Computed values

According to GGA-PBE, Gd₂Mg₁₅ (R3̄m) has a magnetic moment per formula unit of 0.00 μB.

At the GGA-PBE level, ZrPt4 (P4/m) shows a total magnetic moment of 0.00 μB per formula unit.

According to r²SCAN+rVV10, Ba₂CaCu₂Si₂ (P3̄m1) has a total moment μ_tot of 0.85 μB per formula unit.

At the r²SCANh level, NdGaSb₂ (I4̄2d) (remark: 4f moments left out) shows a net moment of 0.00 μB/formula unit.